Computed values

Compound  Symmetry  System  Theory  Remark  Result
P63/mmc AgAlO2(10-10) grown on F-43m GaAs(110)  -  -  r2SCAN+rVV10  -  work of interfacial separation 0.621 J m-2; closest atomic contact across the interface 2.02 Å; interfacial dipole energy -0.658 eV
NaAgCaCl4  Imma  -  r2SCAN+rVV10  -  effective mass of holes in the b direction 2.7 m_e; c-axis hole effective mass 3.1 m_e; mh* along a 4.6 m_e
Ba3LaInW2O12  R3m  -  r2SCAN + SOC  -  valence-band spin splitting Δv 0.00 meV; energy separation of the spin-split conduction bands 7 meV
RbPdH2  Cmcm  -  r²SCAN  -  plasma frequency 2.93 eV; rms Fermi velocity ⟨v_F²⟩^(1/2) 6.84 ×10⁵ m/s; bulk resistivity × electron mean free path 43.3 ×10⁻¹⁶ Ω m²; plasma frequency along the direction where it is lowest 0.75 eV; ωp,max 4.84 eV; figure of merit ρλ along the optimal transport axis 17.2 ×10⁻¹⁶ Ω m²
RbBS3  P21/c  N on S's site, site 4e at 0.06 0.7 0.87  r2SCAN with HSE06 band edges  -  (+1/0) charge transition level above the VBM 0.47 eV; (+1/0) charge transition level below the CBM 3.00 eV; (0/-1) charge transition level above the VBM 1.35 eV; (0/-1) charge transition level below the CBM 2.12 eV
FeInO3  C2/m  -  r²SCAN  -  formation energy -1.74 eV atom⁻¹
CrSnF4  C2/c  -  r2SCAN+U  -  nearest-neighbour Cr–F distance 1.99 Å; nearest-neighbour Sn–F distance 2.12 Å
InSiS3  P-31m  -  HSE06  without LO-TO splitting  top zone-centre optical mode 603 1/cm
Mg3Cu7Zn2  R-3m  -  r²SCAN  -  formation energy -0.10 eV atom⁻¹
Sr5Ca6La  Immm  -  r²SCAN  -  electronic DOS at the Fermi energy 0.85 per eV per atom
LaPd4Zn2Al  R-3m  -  r²SCAN  -  ε′(633 nm) -11; ε″(633 nm) 9.9
Ca3Mg2Pd4  C2/m  -  r²SCAN  -  plasma frequency 4.64 eV; rms Fermi velocity ⟨v_F²⟩^(1/2) 6.57 ×10⁵ m/s; bulk resistivity × electron mean free path 15.9 ×10⁻¹⁶ Ω m²; plasma frequency along the direction where it is lowest 3.88 eV; ωp,max 4.99 eV; figure of merit ρλ along the optimal transport axis 13.4 ×10⁻¹⁶ Ω m²